DFT results

Crystal  Space group  Case  Method  Result  measured
Au₃AgIn₃Sn  Pmm2, No. 25  -  optB88-vdW  DOS near E_F (about ±0.4 eV) 0.327 states/eV per atom  -
Sr₂Pt₄ZnSi₃  P-4m2, No. 115  -  r2SCAN meta-GGA  worst-axis ρ_0λ 27.4 ×10⁻¹⁶ Ω m²  -
fcc Ag  -  +0.8% uniaxial strain parallel to [111]  SCC-DFTB (tight binding)  theoretical VBM–CBM gap 0.00 eV  unstrained Ag (Fm-3m): band gap 0 eV (a metal, no gap)
CrNi5Cu2  I4/mmm  -  r2SCAN meta-GGA  bulk modulus B 194 GPa  -
LaYTe₆  Amm2, No. 38  -  r²SCAN+rVV10  5d-projected electron count per La site in the occupied bands 2.1; 4f-projected electron count per La site in the occupied bands 0.2; La 4f-band center vs. E_F (occupied states) -1.51 eV; 4d-projected electron count per Y site in the occupied bands 2.0; 5s-projected electron count per Te site in the occupied bands 1.8; Te 5s-band center vs. E_F (occupied states) -11.01 eV  -
MoCo2  Immm  +2% biaxial strain in the (001) plane  DFT (PBEsol)  DOS near E_F (about ±0.2 eV) 1.319 states/eV per atom; average Fermi velocity 2.752 10⁵ m/s; spin polarisation in the vicinity of the Fermi level -38.28 %; largest local spin magnetic moment μ_spin 0.668 μ_B; energy relative to the unstrained structure 13.85 meV per atom; mean biaxial stress (tension positive) 9.128 GPa  -
Sr₂CeZrO₆  P2₁/c, No. 14  -  HSE06 hybrid DFT  theoretical VBM–CBM gap 4.34 eV  -
CuAu-ordered CuInTe2  P-4m2  -  r²SCAN+rVV10 and r²SCAN  effective e_33 along the optimum direction 0.05 C/m²; largest longitudinal piezoelectric charge coefficient 0.8 pC/N; maximum piezoelectric strain constant in shear 1.6 pC/N; absolute value of the hydrostatic piezoelectric charge coefficient 0.0 pC/N; largest longitudinal open-circuit electric field per unit uniaxial stress 6.7 mV m/N; largest electromechanical coupling k_t² 0.0 %  -
Y₄Pt₂Ga₅  P2/m, No. 10  -  r2SCAN meta-GGA  plasma energy 4.16 eV; root-mean-square Fermi velocity 5.20 ×10⁵ m/s; ρ_0λ product 15.8 ×10⁻¹⁶ Ω m²; smallest principal plasma frequency 3.28 eV; ω_p,max 5.35 eV; product of resistivity and electron mean free path along the most favourable axis 10.1 ×10⁻¹⁶ Ω m²  -
AgZn2AlTe4  I-42m  interstitial H, in the growth that favours it most  r²SCAN+rVV10 with HSE06 band edges  formation energy (charge +1, Fermi level at VBM) 1.10 eV; formation energy (charge -1, Fermi level at VBM) 2.90 eV  -
Hf₃CP  Cmcm, No. 63  -  r2SCAN meta-GGA  5d-projected electron count per Hf site in the occupied bands 3.0; Hf 5d-band center vs. E_F (occupied states) -2.73 eV; 2p-projected electron count per C site in the occupied bands 3.3; C 2p-band center vs. E_F (occupied states) -3.50 eV; 3p-projected electron count per P site in the occupied bands 3.7; P 3p-band center vs. E_F (occupied states) -4.27 eV  -
ordered Cd₀.₅Zn₀.₅Te  P-4m2, No. 115  point defect F_{Te}  r²SCAN+rVV10 with HSE06 band edges  (−1/+1) thermodynamic transition level above the valence band edge 1.02 eV; (−1/+1) thermodynamic transition level below the conduction band edge 0.80 eV  -
NaSrLaZn3O6  P212121  -  r2SCAN meta-GGA  phonon thermal conductivity κ_ph in the direction where it is highest, from the Boltzmann equation with r2SCAN at 300 K 2.51 W m-1 K-1  -
Ca₃Mg₃Te₂O₁₂  Ia-3d, No. 230  -  r2SCAN meta-GGA  calculated density 4.24 g/cm3; formation energy with respect to competing phases 11 meV per atom; E_coh per atom 4.99 eV per atom  -
Hf₂Mn₃Fe  R-3m, No. 166  +1% uniaxial strain parallel to [0001]  DFT (PBEsol)  net spin moment 0.53 μ_B/atom  -
Cs2TlV3F12  P-1  -  r²SCAN+U  hole mass m_h at 8° off the b-axis 11 mₑ; hole effective mass m_h* at 25° to the [1−10] axis 20 mₑ  -
RbYIn₂F₆  R3, No. 146  P = 1.5 GPa  HSE06 hybrid DFT  frequency of the lowest Γ-point optical mode (negative values denote imaginary frequencies) 37.81 cm-1  -
LaTaO₄(001) (P2₁/c) with an YNiBi(110) (F-43m) overlayer  -  -  r²SCAN+rVV10 with HSE06 band edges  valence band step from LaTaO₄ to YNiBi 4.09 eV; conduction band step from LaTaO₄ to YNiBi -0.691 eV  -
CoAl6  Cmcm  (110) surface, ending in Al over 2 Al  r2SCAN meta-GGA  E_vac − E_F 4.38 eV  -
CuGa2AsSe2  I-4m2  -  r2SCAN meta-GGA  energy above the convex hull 12 meV per atom; E_coh per atom 3.44 eV per atom; calculated density 5.45 g/cm3  -
ordered Ta₀.₂₅Nb₀.₇₅C  Cmmm, No. 65  -  r2SCAN meta-GGA  volume per atom 11.2 Å³/atom  -
AgSn5  Cmmm  -  r2SCAN meta-GGA  electric field gradient V_zz at Ag -1.35 ×10²¹ V/m²; electric field gradient asymmetry η at the silver nucleus 0.19  -
Fr₃CeF₇  Cm, No. 8  -  r²SCAN+U  mean atoms-in-molecules (AIM) basin volume for Fr 41.7 Å3; mean atoms-in-molecules (AIM) basin volume for Ce 15.4 Å3; mean atoms-in-molecules (AIM) basin volume for F 17.3 Å3  -
Al₃BiTe₂  I4/mmm, No. 139  -  r2SCAN meta-GGA  volume per atom 25.2 Å³/atom  -